DFT results

Sr3Fe3NbSi2O14 (P321) was studied in r2SCAN+U, where its compliances at 0 K (S11 + S12) equals 6.72 1/TPa, its compliances at 0 K (S13) equals -2.47 1/TPa and its compliances at 0 K (S33) equals 7.10 1/TPa.
Within r2SCAN meta-GGA, Ti3O (titanium oxide) (#163) is found to have a compliances at 0 K (S11 + S12) of 2.95 1/TPa, a compliances at 0 K (S13) of -0.80 1/TPa and a compliances at 0 K (S33) of 3.46 1/TPa.
majindeite (Mg2Mo3O8) was studied in r2SCAN+U, where its compliances at 0 K (S11 + S12) equals 2.51 1/TPa, its compliances at 0 K (S13) equals -1.05 1/TPa and its compliances at 0 K (S33) equals 5.08 1/TPa.